Computed values

[r²SCAN] monoclinic Pd2PtSn4 [C2/m]: ρ × λ (worst axis) = 22.7 ×10⁻¹⁶ Ω m²
[r²SCAN] TbMg2 [P63/mmc]: ρ × λ (worst axis) = 19.7 ×10⁻¹⁶ Ω m²
[r²SCAN] orthorhombic Sr6Au2In [Immm]: ρ × λ (worst axis) = 64.0 ×10⁻¹⁶ Ω m²
[r2SCAN+U] tetragonal BiPuO4 [I41/amd]: ρ × λ (worst axis) = 84.1 ×10⁻¹⁶ Ω m², spin polarization of the current = 48 %
[r2SCAN+rVV10] monoclinic ordered La3AsTe1.5S0.5 [C2/m]: ρ × λ (worst axis) = 47.1 ×10⁻¹⁶ Ω m²
[r²SCAN] orthorhombic Sc2ZrN [Immm]: ρ × λ (worst axis) = 23.0 ×10⁻¹⁶ Ω m²
[r²SCAN] Hf3Zr4P8 [C2/m]: ρ × λ (worst axis) = 15.2 ×10⁻¹⁶ Ω m²
[r²SCAN] La2RuZn3 [R-3m]: ρ × λ (worst axis) = 15.0 ×10⁻¹⁶ Ω m²
[r2SCAN+rVV10] orthorhombic CsPdNpSe3 [Cmcm]: ρ × λ (worst axis) = 944 ×10⁻¹⁶ Ω m², spin polarization of the current = 34 %
[r²SCAN] V3MoB4 [Pmm2]: ρ × λ (worst axis) = 14.8 ×10⁻¹⁶ Ω m²
[r²SCAN] Zr3Mo [P4/mmm]: ρ × λ (worst axis) = 12.2 ×10⁻¹⁶ Ω m²
[r²SCAN] orthorhombic Sr3AgGa2 [Cmmm]: ρ × λ (worst axis) = 18.4 ×10⁻¹⁶ Ω m²
[r²SCAN] tetragonal BaCoZn2Ga [P4/mmm]: ρ × λ (worst axis) = 64.2 ×10⁻¹⁶ Ω m²
[r²SCAN] PdAu3In2 [C2/m]: ρ × λ (worst axis) = 19.1 ×10⁻¹⁶ Ω m²
[r²SCAN] tetragonal Hf3Ir5B2 [P4/mbm]: ρ × λ (worst axis) = 302 ×10⁻¹⁶ Ω m²
[r²SCAN] orthorhombic Hf2Ni3Rh3 [Pmmm]: ρ × λ (worst axis) = 21.7 ×10⁻¹⁶ Ω m², spin polarization of the current = -13 %